Calculated properties

We ran r²SCAN on HfTi₁₀MnB₂₄ (space group Cmmm, no. 65) and found that its volume of the conventional unit cell (Z = 2) is 621.4 Å³.

We ran PET-MAD-S 1.6 (machine-learned potential) on SnCuPF (space group P4/mmm) and found that its volume of the conventional unit cell (Z = 1) is 69.57 Å³.

When Cd2AsCl (space group P-6m2) is calculated with r²SCAN, the volume of the conventional unit cell is 96.82 Å³ and the number of formula units Z is 1.

We ran PBEsol on Mg₂Hg₂S₃Se (space group R3̄m, no. 166) and found that its volume of the conventional unit cell (hexagonal axes, 24 atoms) is 471.8 Å³ and its volume per atom is 19.66 Å³.

We ran SevenNet-l3i5 (machine-learned potential) on LiIrTe2 (space group P-3m1) and found that its volume of the conventional unit cell is 87.18 Å³ and its number of atoms in the cell is 4.

When InGaSb₂ (space group Pm, no. 6) is calculated with LDA, the volume of the conventional unit cell is 124.2 Å³ and the number of formula units Z is 1.

When palladium silicide (space group Fm3̄m, no. 225) is calculated with LDA, the volume of the conventional unit cell is 177.7 Å³ and the number of atoms in the cell is 12.

We ran r²SCAN on ScZr₃C₃O (space group Amm2, no. 38) and found that its volume of the conventional unit cell (Z = 2) is 203.4 Å³ and its volume per atom is 12.71 Å³.

When SnSiGe₂ (space group P4̄m2, no. 115) is calculated with RPBE, the volume of the conventional unit cell (4 atoms) is 106.0 Å³.

We ran HSE06 on BaSrCd₂ (space group R3m, no. 160) and found that its volume of the conventional unit cell (hexagonal axes) is 520.3 Å³ and its number of formula units Z is 3.

When RbLi₂(BH₄)₃ (space group P6₂22, no. 180) is calculated with r²SCAN, the volume of the conventional unit cell (Z = 3) is 537.8 Å³.

When CoO (space group P42/mmc) is calculated with PBEsol, the volume of the conventional unit cell is 36.74 Å³, the number of formula units Z is 2 and the volume per atom is 9.184 Å³.